* orthorhombic In2HfTeO8 (Cmmm): DFT (r2SCAN) n-type DOS effective mass 0.35 m_e, Nc at 300 K 5.2e+18 cm^-3, energy difference between the first and second conduction bands 2.66 eV, hole effective mass 1.2 m_e, mdh* 3.4 m_e, effective density of states in the valence band at 300 K 1.5e+20 cm^-3
* monoclinic Ba3PtGa3 (C2/m): DFT (r2SCAN) number of electrons in occupied 5p states per Ba atom 5.9, barium 5p band centre (filled states only, Fermi level at zero) -14.02 eV, number of electrons in occupied 5d states per Pt atom 9.1, platinum 5d band centre (filled states only, Fermi level at zero) -3.24 eV, number of electrons in occupied 4s states per Ga atom 1.5, gallium 4s band centre (filled states only, Fermi level at zero) -5.83 eV
* trigonal RbLiHgF6 (P312): DFT (r2SCAN) valence band edge splitting ΔEv between spin channels 0.69 eV, conduction band edge splitting ΔEc between spin channels 4.42 eV
* monoclinic Zr5Zn (C2/m): DFT (r2SCAN) computed band-gap energy 0.0 eV
* monoclinic K2Ag2CuPdS4 (Cm): PBEsol+DMFT largest local d moment surviving at long times in the paramagnet 0.060 μB, largest instantaneous d-electron local moment 0.805 μB, m*/m_band 1.029
* Ni4RhGa5 (P4/mmm): DFT (r2SCAN) computed band-gap energy 0.0 eV
* CuAlSe2(110) [I-42d] on a Si3Ge(112) [P-4m2] [diamond structure (110)] substrate: r2SCAN+rVV10 interfacial separation energy per unit area 1.83 J m-2, minimum distance across the interface 2.24 angstrom, interface dipole energy -0.29 eV
* melt-quenched amorphous Zn0.52Al0.25Ge0.15In0.08O1.315: r2SCAN+rVV10 (remark: a learned potential made the glass) glass-limit thermal conductivity at 300 K from Cahill's formula 1.0 W m-1 K-1, high-temperature limit of the Cahill-Pohl minimum thermal conductivity 1.1 W m-1 K-1, longitudinal sound velocity 5.40 km/s, shear wave velocity 2.75 km/s
* monoclinic CsSbPo2 (P2_1/c), cesium self-interstitial, growth conditions most conducive to defect formation: r2SCAN+rVV10 with HSE06 band edges defect formation energy at mid-gap 1.06 eV
* CdZnTe2(001) contacted by In: r2SCAN with HSE06 band edges (remark: this method failed a lab check: a barrier's change between two contacts on one III–V crystal; this method failed a lab check: a barrier's change between two nitrides or other such compounds on Si or Ge) Schottky barrier to the conduction band 0.528 eV, Schottky barrier to the valence band 0.949 eV
* monoclinic SrSeO3 (P2_1/c), hydrogen interstitial: r2SCAN+rVV10 with HSE06 band edges (remark: further charges may be stable) charge-state transition level (+1/-1) referenced to the VBM 3.31 eV, charge-state transition level (+1/-1) under the CBM 2.58 eV
* monoclinic CaHfSiO5 (C2/c): DFT (r2SCAN) closest Si–O contact distance 1.64 angstrom, closest Hf–O contact distance 2.00 angstrom, closest Ca–O contact distance 2.20 angstrom
* cubic AgSc5S8 (F-43m): DFT (r2SCAN) Fröhlich coupling constant α for electrons 1.20, polaronic binding energy of a conduction electron 54 meV, electron polaron effective mass 0.91 m_e, Fröhlich coupling constant α for holes 1.84, E_bind of the hole polaron 84 meV, average ħω_LO 44 meV
* Hf3Si gate on amorphous ZrO2: DFT (r2SCAN) (remark: a learned potential made the glass; this method failed a lab check: effective work function on HfO₂) effective work function (EWF) 3.701 eV
* orthorhombic ScZn2Al (Cmcm): DFT (r2SCAN) unscreened Drude ħω_p 4.87 eV, lowest of the three principal unscreened plasma energies 4.63 eV, lowest plasmon excitation energy 14.19 eV, plasmonic FOM (−Re ε/Im ε) at 633 nm 0.26, solar absorptance αs (opaque) 38 %, light transmittance τv of a 10 nm layer 22 %
* P63mc BeO(11-20) on R-3m RbNdS2(10-14): r2SCAN+rVV10 with HSE06 band edges (remark: 4f levels left out) ΔEv (BeO relative to RbNdS2) -2.41 eV, ΔEc (BeO relative to RbNdS2) 4.11 eV